Simulation summary

YSbO4 (I41/a, tetragonal) by hybrid DFT (HSE06) → unit-cell volume (24 atoms) 300.3 Å³
IrCuSi (Pnma, orthorhombic) by DFT (r2SCAN) → volume of the unit cell 164.5 Å³, number of atoms in the cell 12
SiGe (Pmma) by PET-OMat-S (machine-learned potential) → volume of the unit cell 87.78 Å³, number of formula units Z 2, volume per atom 21.95 Å³
CsNaCl2 (R-3m) by RPBE → unit cell volume (hexagonal axes) 425.4 Å³, number of formula units Z 3, volume per atom 35.45 Å³
SbClF10 (Pbcm, orthorhombic) by r2SCAN+rVV10 → volume of the conventional unit cell 683.5 Å³, number of atoms in the cell 48, volume per atom 14.24 Å³
NaLa2S3 (P-3m1, trigonal) by DFT (r2SCAN) → unit cell volume (Z = 1) 152.8 Å³
Cu3BiSe4 (I-42m, tetragonal) by DFT (PBEsol) → unit cell volume (Z = 2) 364.2 Å³
chalcopyrite magnesium germanium phosphide by DFT (PBEsol) → cell volume V 350.6 Å³, number of atoms in the cell 16
GaSbSSe3 (P1, triclinic) by PBE0 → unit cell volume 180.1 Å³, number of formula units Z 1
HgGa2S2 (R-3m) by rev-vdW-DF2 → conventional cell volume (hexagonal axes) 367.8 Å³, number of formula units Z 3
Zr8Pt2AgAu (I4/mmm, tetragonal) by EAM (force field) → unit-cell volume 513.5 Å³, number of atoms in the cell 24
SrMn3V4O12 (C2/m, monoclinic) by PBE+U → unit cell volume (40 atoms) 434.4 Å³
MgHgSeTe (Pmm2, orthorhombic) by r2SCAN+D3(BJ) → unit cell volume 122.6 Å³, number of formula units Z 1, volume per atom 30.64 Å³
CdO (cadmium oxide) (P4/nmm, tetragonal) by rVV10 → unit cell volume 58.65 Å³, number of atoms in the cell 4
Ge3Si (R3m, rhombohedral) by DFT (r2SCAN) → unit cell volume (hexagonal axes) 266.0 Å³, number of atoms in the cell 12
LaRh2In (Fm-3m, cubic) by DFT (PBE) → unit-cell volume 320.5 Å³, number of formula units Z 4, volume per atom 20.03 Å³
Zn6SeSTe4 (I222, orthorhombic) by hybrid DFT (HSE06) → cell volume V (24 atoms) 571.5 Å³
CsRbCd2SbAs (P1, triclinic) by DFT (r2SCAN) → volume of the unit cell 804.7 Å³, number of formula units Z 4
NaHg2AlBr6 (P1, triclinic) by r2SCAN+rVV10 → unit cell volume (Z = 1) 315.1 Å³
MgMoRh2 (Cmmm, orthorhombic) by SevenNet-l3i5 (machine-learned potential) → unit cell volume 122.2 Å³, number of formula units Z 2
Cu2Te (copper(I) telluride) (Fm-3m, cubic) by DFT (r2SCAN) → unit-cell volume 229.0 Å³, number of formula units Z 4
MgAu2SnSe3Te (Cm, monoclinic) by DFT (r2SCAN) → volume of the unit cell 454.1 Å³, number of atoms in the cell 16
Mg3ZnIn4As4Se4 (R3m, rhombohedral) by DFT (r2SCAN) → unit cell volume (hexagonal axes) 1303 Å³, number of formula units Z 3
RbBiSiS4 (P21/c) by r2SCAN+rVV10 → unit cell volume 734.2 Å³, number of formula units Z 4, volume per atom 26.22 Å³